DFT results

According to DFT-PBEsol, Rh<sub>4</sub>MnNiSe<sub>12</sub> [P-1, triclinic] has a cell volume V of 326.3 Å³ and a number of formula units Z of 1. According to r²SCAN+rVV10+SOC, TiMo [Amm2, orthorhombic] has a unit cell volume of 252.8 Å³ and a number of atoms in the cell of 16. At the DFT-PBE level, Hf<sub>5</sub>CN<sub>4</sub> [R-3m, rhombohedral] shows a unit cell volume (hexagonal axes, 30 atoms) of 355.4 Å³. At the r²SCANh level, Ti<sub>2</sub>PoO<sub>6</sub> [Pbcn, orthorhombic] shows a unit cell volume of 406.1 Å³, a number of formula units Z of 4 and a volume per atom of 11.28 Å³. According to DFT-PBEsol, FrLiHgS<sub>2</sub> [I-4m2, tetragonal] has a volume of the conventional unit cell of 255.0 Å³ and a number of formula units Z of 2. According to DFT-HSE06, Pb3STe2 [I4/mmm] has a unit cell volume (12 atoms) of 385.0 Å³ and a volume per atom of 32.08 Å³. According to revTPSS, NbRuAl2 [P4/mmm] has a cell volume (4 atoms) of 59.62 Å³. According to DFT-PBEsol, AuCu3-type YIn3 [Pm-3m] has a unit-cell volume of 94.41 Å³ and a number of atoms in the cell of 4. According to DFT-r2SCAN, CsIn(OH)4 [C2] has a unit cell volume of 242.6 Å³, a number of formula units Z of 2 and a volume per atom of 12.13 Å³. According to DFT-HSE06, GaScIn2N4 [Cmmm] has a unit cell volume of 183.5 Å³, a number of formula units Z of 2 and a volume per atom of 11.47 Å³. According to DFT-r2SCAN, K<sub>2</sub>SrBr<sub>4</sub> [Pbam, orthorhombic] has a unit cell volume (Z = 2) of 514.5 Å³ and a volume per atom of 36.75 Å³. According to HISS, InFeGaF<sub>6</sub> [C2, monoclinic] has a cell volume (Z = 2) of 300.7 Å³.